First-principles data

formula	case	method	remark	result
amorphous InGaZnO4	Ga-on-Zn antisite (Ga_Zn), averaged over sites, EF = E_VBM, μ_Ga from α-Ga, μ_Zn from hcp Zn	DFT (r2SCAN)	the same calculation in HSE06 failed its lab check; a learned potential made the glass	ΔH_f of the defect, charge state +1 -2.43 eV
amorphous Si40N40O20 (at.%)	nitrogen vacancy (V(N)), site-averaged, E_F at the VBM, chemical potential referenced to molecular N2	DFT (r2SCAN)	the same calculation in HSE06 failed its lab check in oxides; a learned potential made the glass; a lower structure may be missing	ΔH_f of the defect, charge state +1 1.86 eV; ΔH_f of the defect, charge state 0 3.82 eV; ΔH_f of the defect, charge state -1 6.28 eV
amorphous Y2O3	interstitial Mg, mean over sites, Fermi level at the valence band's top, against hcp Mg	DFT (r2SCAN)	the same calculation in HSE06 failed its lab check; a learned potential made the glass	ΔH_f of the defect, charge state +2 -5.16 eV; ΔH_f of the defect, charge state +1 -1.45 eV; ΔH_f of the defect, charge state 0 2.28 eV
amorphous La20Al20O60 (at.%)	interstitial silver atom (Ag(i)), E_F = 0 at the VBM, Ag reference state: fcc crystal, averaged over sites	DFT (r2SCAN)	the same calculation in HSE06 failed its lab check; a learned potential made the glass	ΔH_f of the defect, charge state +2 -0.44 eV; ΔH_f of the defect, charge state +1 -0.16 eV; ΔH_f of the defect, charge state 0 3.10 eV; ΔH_f of the defect, charge state -1 5.94 eV